First-principles data

| compound | space group | functional | unit cell volume (Z = 4) [Å³] |
|---|---|---|---|
| Y2Ag3Al5 | Ibam | r2SCAN | 786.8 |